## BaSrMg$_{2}$Ge$_{2}$ (No. 31)
DFT-PBE results
enthalpy of formation: -0.52 eV/atom

## rhombohedral RbGeBr3 (R3m)
DFT (r2SCAN) results
enthalpy of formation: -1.18 eV/atom

## UIr$_{2}$Si$_{2}$ (No. 129)
DFT-PBE results
largest local moment: 1.76 Bohr magnetons
saturation magnetisation μ_0M_s: 0.00 T
absolute DOS spin polarization at E$_{F}$: 0.0 %
ferromagnetic stabilization energy relative to the lowest competing magnetic order: -58 meV per magnetic atom
lab value: ordered moment 0.1 μB (CaBe2Ge2 type, for U, neutron diffraction)

## CaZn$_{2}$P$_{2}$ (No. 164), lattice parameters set to CaZn$_{2}$As$_{2}$ values
DFT-PBEsol results
theoretical E$_{g}$ (direct): 0.722 eV